Formula; Symmetry; Functional; Volume per atom [Å³ per atom]
Cs3KMg2I8; P-3m1; r2SCAN+rVV10; 48.4
CrNiRhIr; Pmm2; r²SCAN; 12.9
IrPt6Zn; C2/m; r²SCAN; 14.9
SrNa2SiSSe3; Cm; GGA-PBEsol; 23.7